Computed values

GGA-PBE run on Heusler Ru₂FeSi finished: magnetic moment = 3.87 μB/formula unit
r²SCAN run on intermetallic Co₂Rh (Cm) finished: magnetic moment = 4.60 μB/formula unit
PBE+U run on magnesium silver nickel fluoride MgAgNiF₆ (P-31c) (remark: another spin order may be lower) finished: magnetic moment = 3.00 μB/formula unit
r²SCAN run on barium tin sulfide Ba₃SnS₄ (Pm-3m) finished: magnetic moment = 0.00 μB/formula unit
HSE run on cadmium beryllium sulfide Cd₃BeS₄ (I-42m) finished: magnetic moment = 0.00 μB/formula unit
r2SCAN+rVV10 run on Mn₄P₂Se (R3m) finished: magnetic moment = 0.00 μB/formula unit
r²SCAN run on KTaO3 (Pm-3m) finished: magnetic moment = 0.00 μB/formula unit
r2SCAN+rVV10 run on CaSnTe2 (P4/mmm) finished: magnetic moment = 0.00 μB/formula unit
LAK run on barium zirconium ruthenium oxide Ba₂ZrRuO₆ (Fm-3m) finished: magnetic moment = 2.0 μB/formula unit
rev-vdW-DF2 run on C₁₂H₁₂Cl₄CuN₂ (P-1) (remark: other calculations of this phase find no net moment) finished: magnetic moment = 1.00 μB/formula unit
HSE run on Si₅₃C (F-43m) finished: magnetic moment = 0.00 μB/formula unit
r²SCAN run on tantalum iridium germanide TaIrGe (Pnma) finished: magnetic moment = 0.00 μB/formula unit
r²SCAN run on sodium lithium aluminum hydride NaLi₂AlH₆ (R-3) finished: magnetic moment = 0.00 μB/formula unit
r2SCAN+rVV10 run on MnAl31Bi16P16 (C2) (remark: the magnetic order is undecided) finished: magnetic moment = 4.00 μB/formula unit
HSE06+D3 run on 4H-cadmium bromide finished: magnetic moment = 0.00 μB/formula unit
r²SCAN run on intermetallic YRh₄In₄ (R-3m) finished: magnetic moment = 0.00 μB/formula unit
r²SCAN run on bismuth cadmium oxide Bi₂CdO₆ (P-31m) finished: magnetic moment = 0.00 μB/formula unit
r²SCAN run on V2Bi2Ga2O9 (Pbam) finished: magnetic moment = 0.00 μB/formula unit
rev-vdW-DF2 run on InSiSe₃ (R-3) finished: magnetic moment = 0.00 μB/formula unit
r2SCAN+U run on barium trititanate (BaTi₃O₇) (R-3m) finished: magnetic moment = 0.00 μB/formula unit
r²SCAN run on intermetallic MnCo₃Ni₃ (P6₃/m) (remark: another spin order may be lower) finished: magnetic moment = 10.67 μB/formula unit
r²SCAN run on aluminum fluoride (AlF₃) (I4/mcm) finished: magnetic moment = 0.00 μB/formula unit
r²SCAN run on intermetallic ZrTiV₄ (I-4m2) finished: magnetic moment = 0.00 μB/formula unit
HSE run on vanadyl molybdate (VMoO₅) (Amm2) (remark: another spin order may be lower) finished: magnetic moment = 0.92 μB/formula unit
r²SCAN run on langbeinite-type Cs₂Mg₂W₃O₁₂ finished: magnetic moment = 0.00 μB/formula unit
r2SCAN+rVV10 run on cesium ytterbium chloride Cs₂YbCl₄ (I4/mmm) finished: magnetic moment = 0.00 μB/formula unit
r²SCAN run on intermetallic Sc₁₆IrGa₆Al₉ (Fm-3m) finished: magnetic moment = 0.00 μB/formula unit
r2SCAN+rVV10 run on rubidium gold telluride RbAuTe (P6₃/mmc) finished: magnetic moment = 0.00 μB/formula unit
r²SCAN run on calcium yttrium cobalt carbide CaYCo₂C₂ (P-4m2) finished: magnetic moment = 0.00 μB/formula unit
r2SCAN+U run on copper nickel cobalt oxide CuNiCoO₄ (C2/m) finished: magnetic moment = 0.00 μB/formula unit
r²SCAN run on sodium indium chromium sulfide Na₃InCr₂S₆ (C2/m) finished: magnetic moment = 6.0 μB/formula unit
r²SCAN run on europium lutetium silver sulfide EuLuAgS₃ (C2/m) (remark: the magnetic order is undecided) finished: magnetic moment = 0.00 μB/formula unit